Calculations on Sc on amorphous HfSiO₄ with r2SCAN with HSE06 band edges (remark: a learned potential made the glass; doubtful) yield a Schottky barrier to the valence band of 5.20 eV.
Calculations on ternesite (Ca₅Si₂O₈(SO₄)) with r2SCAN yield an elastic constant C11 of 100 GPa, an elastic constant C12 of 55.6 GPa, an elastic constant C13 of 44.8 GPa, an elastic constant C22 of 145 GPa, an elastic constant C23 of 69.7 GPa and an elastic constant C33 of 154 GPa.